Crystal; Space group; System; Theory; ΔE_sub [eV]
beta-PbO2; P42/mnm; Sr substituting for Pb, 1 in 8; MACE-MPA-0+D3(BJ) (machine-learned potential); -1.0